First-principles data

crystal; symmetry; functional; share of the lattice thermal conductivity that is tunnelling between modes in r2SCAN at 300 K [%]; ratio of the best direction's lattice thermal conductivity to the worst's at 300 K by the Boltzmann equation in r2SCAN; lattice thermal conductivity in its worst direction at 300 K by the Boltzmann equation in r2SCAN [W/(m K)]; mean width of the phonons, as a share of their frequency, in r2SCAN at 300 K [%]; mean lattice thermal conductivity at 300 K by the Boltzmann equation in r2SCAN [W/(m K)]
alpha′-Ga2S3; No. 9; Boltzmann equation in r2SCAN; 1.19; 1.70; 6.29; 1.0; 7.90